r²SCAN+rVV10 with HSE06 band edges gives germanium-site arsenic in orthorhombic GeS2 [No. 43] (at (0, 0, 0), Wyckoff 8a) a 0–0 transition energy for electron capture starting from charge state +1 of 1.93 eV, a Franck-Condon shift d_FC for capture of an electron by a center of charge +1 of 0.93 eV, a ⟨ħω⟩ (e⁻ capture, initial q = +1) of 34 meV, a lower bound on the electron–phonon coupling strength (Huang–Rhys S) for electron capture at defect charge +1 of 27.1, a classical electron capture barrier ΔE_b (initial charge +1) of 0.27 eV and a luminescence band maximum for radiative capture of an electron by the defect with charge +1 of 1.01 eV.

r²SCAN with HSE06 band edges gives an arsenic-site vacancy in ordered AlAs0.5P0.5 [No. 115] (remark: further charges may be stable) a zero-phonon line (ZPL) for hole capture at q = 0 of 1.31 eV, a structural relaxation energy after a defect of charge 0 captures a hole of 0.53 eV, a ⟨ħω⟩ (h⁺ capture, initial q = 0) of 27 meV, a lower bound on the electron–phonon coupling strength (Huang–Rhys S) for hole capture at defect charge 0 of 19.4, a classical barrier for nonradiative hole capture in charge state 0 of 0.29 eV and a photoluminescence peak energy for radiative recombination of a valence-band hole with the defect in charge state 0 of 0.79 eV.

r²SCAN with HSE06 band edges predicts that oxygen-site nitrogen in magnesium hafnium oxide (MgHf2O5) [No. 63] (Wyckoff position 8f (0, 0.31, 0.07)) (remark: further charges may be stable) has a 0–0 transition energy for electron capture starting from charge state 0 of 4.32 eV, a Franck-Condon shift d_FC for capture of an electron by a center of charge 0 of 1.32 eV, a ⟨ħω⟩ (e⁻ capture, initial q = 0) of 55 meV, a lower bound on the electron–phonon coupling strength (Huang–Rhys S) for electron capture at defect charge 0 of 23.9, a classical electron capture barrier ΔE_b (initial charge 0) of 1.70 eV and a luminescence band maximum for radiative capture of an electron by the defect with charge 0 of 3.00 eV.

r²SCAN with HSE06 band edges predicts that silicon-site phosphorus in chalcopyrite MgSiAs2 [No. 122] (remark: further charges may be stable) has a zero-phonon line (ZPL) for hole capture at q = -1 of 1.43 eV, a structural relaxation energy after a defect of charge -1 captures a hole of 1.06 eV, a ⟨ħω⟩ (h⁺ capture, initial q = -1) of 11 meV, a lower bound on the electron–phonon coupling strength (Huang–Rhys S) for hole capture at defect charge -1 of 94.6 and a classical barrier for nonradiative hole capture in charge state -1 of 0.03 eV.

r²SCAN+rVV10 with HSE06 band edges predicts that a tellurium-on-molybdenum antisite in ZnMoTeO6 [No. 18] has a zero-phonon line (ZPL) for hole capture at q = -2 of 2.40 eV, a structural relaxation energy after a defect of charge -2 captures a hole of 0.61 eV, a ⟨ħω⟩ (h⁺ capture, initial q = -2) of 43 meV, a lower bound on the electron–phonon coupling strength (Huang–Rhys S) for hole capture at defect charge -2 of 14.2, a classical barrier for nonradiative hole capture in charge state -2 of 1.32 eV and a photoluminescence peak energy for radiative recombination of a valence-band hole with the defect in charge state -2 of 1.79 eV.

r²SCAN with HSE06 band edges predicts that arsenic-site oxygen in Zn2Si2SbAs3 [No. 5] (Wyck. 4c, x/a = 0.25, y/b = 0.27, z/c = 0.74) has a 0–0 transition energy for electron capture starting from charge state 0 of 0.84 eV, a Franck-Condon shift d_FC for capture of an electron by a center of charge 0 of 0.19 eV, a ⟨ħω⟩ (e⁻ capture, initial q = 0) of 23 meV, a lower bound on the electron–phonon coupling strength (Huang–Rhys S) for electron capture at defect charge 0 of 8.2, a classical electron capture barrier ΔE_b (initial charge 0) of 0.57 eV and a luminescence band maximum for radiative capture of an electron by the defect with charge 0 of 0.65 eV.

r²SCAN with HSE06 band edges predicts that a sodium-site vacancy in Na8GeAs4 [No. 227] (Wyck. 16c, x/a = 0, y/b = 0, z/c = 0) (remark: further charges may be stable) has a 0–0 transition energy for electron capture starting from charge state 0 of 0.32 eV, a Franck-Condon shift d_FC for capture of an electron by a center of charge 0 of 0.23 eV, a ⟨ħω⟩ (e⁻ capture, initial q = 0) of 21 meV, a lower bound on the electron–phonon coupling strength (Huang–Rhys S) for electron capture at defect charge 0 of 11.0 and a classical electron capture barrier ΔE_b (initial charge 0) of 0.01 eV.

r²SCAN+rVV10 with HSE06 band edges gives magnesium-site cobalt in barium magnesium bismuth fluoride (BaMgBiF) [No. 129] a 0–0 transition energy for electron capture starting from charge state 0 of 0.86 eV, a Franck-Condon shift d_FC for capture of an electron by a center of charge 0 of 0.35 eV, a ⟨ħω⟩ (e⁻ capture, initial q = 0) of 10 meV, a lower bound on the electron–phonon coupling strength (Huang–Rhys S) for electron capture at defect charge 0 of 34.9, a classical electron capture barrier ΔE_b (initial charge 0) of 0.19 eV and a luminescence band maximum for radiative capture of an electron by the defect with charge 0 of 0.51 eV.

r²SCAN with HSE06 band edges predicts that copper-site zinc in copper molybdenum oxide (Cu2MoO4) [No. 70] (remark: further charges may be stable) has a zero-phonon line (ZPL) for hole capture at q = -1 of 1.52 eV, a structural relaxation energy after a defect of charge -1 captures a hole of 0.41 eV, a ⟨ħω⟩ (h⁺ capture, initial q = -1) of 39 meV, a classical barrier for nonradiative hole capture in charge state -1 of 0.75 eV, a photoluminescence peak energy for radiative recombination of a valence-band hole with the defect in charge state -1 of 1.11 eV and a FWHM at room temperature of the luminescence from hole capture by a centre of charge -1 of 0.37 eV.

r²SCAN with HSE06 band edges predicts that Cl on F's site in CaF2 [Fm-3m] has a 0–0 transition energy for electron capture starting from charge state +1 of 7.79 eV, a Franck-Condon shift d_FC for capture of an electron by a center of charge +1 of 2.10 eV, a ⟨ħω⟩ (e⁻ capture, initial q = +1) of 44 meV, a lower bound on the electron–phonon coupling strength (Huang–Rhys S) for electron capture at defect charge +1 of 48.0, a classical electron capture barrier ΔE_b (initial charge +1) of 3.87 eV and a luminescence band maximum for radiative capture of an electron by the defect with charge +1 of 5.70 eV.

r²SCAN+rVV10 with HSE06 band edges gives Pr on Ca's site in Ca2Sb2S5 [P21/c] (site 4e at 0.33 0.23 0.17) (remark: further charges may be stable) a zero-phonon line (ZPL) for hole capture at q = 0 of 1.83 eV, a structural relaxation energy after a defect of charge 0 captures a hole of 0.99 eV, a ⟨ħω⟩ (h⁺ capture, initial q = 0) of 18 meV, a lower bound on the electron–phonon coupling strength (Huang–Rhys S) for hole capture at defect charge 0 of 56.5, a classical barrier for nonradiative hole capture in charge state 0 of 0.17 eV and a photoluminescence peak energy for radiative recombination of a valence-band hole with the defect in charge state 0 of 0.83 eV.

r²SCAN+rVV10 with HSE06 band edges predicts that a gold-site vacancy in silver gold chloride (AgAuCl4) [No. 15] (remark: further charges may be stable) has a zero-phonon line (ZPL) for hole capture at q = -1 of 1.12 eV, a structural relaxation energy after a defect of charge -1 captures a hole of 0.34 eV, a photoluminescence peak energy for radiative recombination of a valence-band hole with the defect in charge state -1 of 0.78 eV and a FWHM at room temperature of the luminescence from hole capture by a centre of charge -1 of 0.31 eV.

r²SCAN with HSE06 band edges gives boron-site silicon in RbNa2BO3 [No. 59] a zero-phonon line (ZPL) for hole capture at q = 0 of 2.43 eV, a structural relaxation energy after a defect of charge 0 captures a hole of 1.69 eV, a ⟨ħω⟩ (h⁺ capture, initial q = 0) of 61 meV, a lower bound on the electron–phonon coupling strength (Huang–Rhys S) for hole capture at defect charge 0 of 27.9 and a classical barrier for nonradiative hole capture in charge state 0 of 0.08 eV.

r²SCAN with HSE06 band edges gives oxygen-site carbon in La2(SeO3)3 [No. 62] (crystallographic site 8d, x/a = 0.06, y/b = 0.66, z/c = 0.76) (remark: further charges may be stable) a 0–0 transition energy for electron capture starting from charge state +1 of 2.85 eV, a Franck-Condon shift d_FC for capture of an electron by a center of charge +1 of 0.98 eV, a ⟨ħω⟩ (e⁻ capture, initial q = +1) of 68 meV, a classical electron capture barrier ΔE_b (initial charge +1) of 0.90 eV, a luminescence band maximum for radiative capture of an electron by the defect with charge +1 of 1.87 eV and a 300 K emission peak width (FWHM) for capture of a CBM electron by the +1 charge state of 0.65 eV.

r²SCAN with HSE06 band edges predicts that the silicon self-interstitial in bridgmanite (MgSiO3) (remark: further charges may be stable) has a 0–0 transition energy for electron capture starting from charge state +4 of 4.57 eV and a Franck-Condon shift d_FC for capture of an electron by a center of charge +4 of 3.56 eV.

r²SCAN with HSE06 band edges predicts that beryllium-site chromium in BeSiAsP [No. 24] has a 0–0 transition energy for electron capture starting from charge state +1 of 0.77 eV, a Franck-Condon shift d_FC for capture of an electron by a center of charge +1 of 0.10 eV, a ⟨ħω⟩ (e⁻ capture, initial q = +1) of 41 meV, a lower bound on the electron–phonon coupling strength (Huang–Rhys S) for electron capture at defect charge +1 of 2.5, a classical electron capture barrier ΔE_b (initial charge +1) of 1.08 eV and a luminescence band maximum for radiative capture of an electron by the defect with charge +1 of 0.66 eV.